Cd3ZnO4 (space group Pmn21), Zn vacancy by r2SCAN with HSE06 band edges (remark: further charges may be stable) → zero phonon line (hole capture at charge +1) 0.71 eV, relaxation energy (hole capture at charge +1) 0.98 eV
Mg-In-Ga compound MgInGa4 (space group F-43m) by r2SCAN → field gradient Vzz (Mg) 0.00 ×10²¹ V/m², field gradient Vzz (In) 0.00 ×10²¹ V/m², field gradient Vzz (Ga) -0.96 ×10²¹ V/m², field gradient's asymmetry (Ga) 0.00, quadrupole coupling size (Ga) 3.97 MHz, highest NQR line (Ga) 1.98 MHz
TiCr2/GaN(000-1) interface by r2SCAN with HSE06 band edges (remark: this method failed its lab check) → electron barrier 0.94 eV, hole barrier 2.21 eV
O4 Pt1 Te1 (space group C2/c) by HSE06 → computed band gap 2.0 eV
CsAgNpSe3 (cesium silver neptunium selenide) (space group Cmcm) by HSE06 → computed band gap 1.6 eV
Cu-Ag compound CuAg3 (space group Pm-3m) by WC (remark: doubtful) → mean Fermi velocity 10.14 10⁵ m/s
LiMoF4 (lithium molybdenum fluoride) (space group P2_1/c) by r2SCAN+U → electron density of states mass 4.4 m_e, effective density of conduction states at 300 K 2.3e+20 per cm³, distance to the next conduction band of its spin 0.32 eV, hole mass 12 m_e, hole density of states mass 11 m_e, effective density of valence states at 300 K 9.5e+20 per cm³
Co4 K1 Na2 O20 Tl5 W4 (space group P1) by r2SCAN+U → computed band gap 1.5 eV
SrRhIrGa2 (space group I-4m2) by r2SCAN → plasma frequency 2.31 eV, rms Fermi velocity 4.55 ×10⁵ m/s, resistivity times mean free path 46.1 ×10⁻¹⁶ Ω m², lowest plasma frequency 2.02 eV, highest plasma frequency 2.44 eV, resistivity times mean free path along best axis 42.7 ×10⁻¹⁶ Ω m²
interface between Dy0.9Zr0.1O1.55 and InSb by r2SCAN with hybrid band edges (remark: a learned potential made the glass; this method failed its lab check; 4f levels left out) → electron barrier 2.886 eV, hole barrier 2.437 eV
MgCu2Se2 (magnesium copper selenide) (space group R-3m) by HSE06 → computed band gap 1.3 eV
Sc6Bi5Te (scandium bismuth telluride) (space group C2/m) by r2SCAN+rVV10 → elastic constant (C44) 52.9 GPa, elastic constant (C55) 52.9 GPa, elastic constant (C66) 40.1 GPa, elastic constant (C15) -18.2 GPa, elastic constant (C25) 17.9 GPa, elastic constant (C35) -0.2 GPa
Mn2 O3 Pr2 Se2 (space group I4/mmm) by r2SCAN → bulk modulus 85 GPa
spinel CoMn2O4 by r2SCAN+U → quadrupole coupling size (Mn) 13.7 MHz, highest NQR line (Mn) 3.94 MHz, field gradient Vzz (O) -3.34 ×10²¹ V/m², field gradient's asymmetry (O) 0.32, quadrupole coupling size (O) 2.07 MHz, highest NQR line (O) 0.608 MHz
As2 Ge1 Se2 Zn3 (space group P-4m2) by r2SCAN+rVV10 → energy of formation -0.5 eV/atom
ordered Hg0.75Cd0.25Te (space group P-43m) by r2SCAN+rVV10 → shear modulus 13 GPa, Young's modulus 36 GPa
As2 Mo2 P1 (space group Cm) by HSE06 (remark: doubtful: it includes the strain energy of another functional's geometry) → energy relative to the Imm2 order with 30% unlike pairs -26.79 meV/atom
Ba2BiIrO6 (barium bismuth iridium oxide) (space group Fm-3m) by r2SCAN → highest NQR line (O) 1.69 MHz
Mg-Ir-Rh-In compound Mg3Ir2RhIn3 (space group P-62m), (10-10)-oriented surface, 13.2 Å thick by PBEsol → density of states within about 0.2 eV of the Fermi level 0.447 states/eV per atom
V-Au compound V2Au (space group C2/m) by r2SCAN+SOC → volume 15 Å³/atom
Ni2Ag2SnSb (nickel silver tin antimonide) (space group P4mm), constrained to the Ag2Au2SnSb lattice by PBEsol (remark: without LO-TO splitting) → top optical phonon 139 cm-1
Mg-Ag-Au compound Mg2Ag3Au2 (space group C2/m) by r2SCAN → interband ε2 (0.5 eV) 89, interband ε2 (0.75 eV) 83, interband ε2 (1 eV) 42, interband ε2 (1.25 eV) 22, interband ε2 (1.5 eV) 15, interband ε2 (2 eV) 6.7
Sc-Ag-Zn compound Sc4AgZn (space group P4/mmm), Cd at the Zn position, on 1 of 4 sublattice sites by MACE-MPA-0 (machine-learned potential) → substitution energy 0.3 eV
Sr3TaAs3O (space group Pnma) by r2SCAN+rVV10 → mean Bader basin volume (Sr) 20.1 Å³, mean Bader basin volume (Ta) 17.1 Å³, mean Bader basin volume (As) 42.0 Å³, mean Bader basin volume (O) 17.3 Å³
Mg3ZnO4 (space group P3m1), +0.75% biaxial strain in the (0001) plane by PBE0 → computed band gap 4.5 eV
Ca8IrGa2 (space group C2/m) by r2SCAN → states at the Fermi level 0.76 per eV per atom
SrZn2WN4 (strontium zinc tungsten nitride) (space group I-42m) by r2SCAN → electron density of states mass 0.79 m_e, effective density of conduction states at 300 K 1.8e+19 per cm³, distance to the next conduction band 0.98 eV, hole mass 1.1 m_e, hole density of states mass 2.3 m_e, effective density of valence states at 300 K 8.7e+19 per cm³
Rb-Co-Ga compound Rb2Co3Ga13 (space group Cmcm), (010)-oriented surface, without spin polarization by r2SCAN+rVV10 → work function 1.6 eV
AgPuBr4 (silver plutonium bromide) (space group C2/m) by r2SCAN+rVV10 → field gradient Vzz (Ag) 4.36 ×10²¹ V/m², field gradient's asymmetry (Ag) 0.44
Fe-Ir compound FeIr7 (space group Fm-3m) by r2SCAN → volume 14 Å³/atom
Ag3P (silver phosphide) (space group Pmmn) by optB88-vdW → density of states within about 0.2 eV of the Fermi level 0.218 states/eV per atom
La-Pd compound LaPd (space group Cmcm) by r2SCAN → lowest optical phonon at the zone centre (negative if imaginary) 65.83 cm⁻¹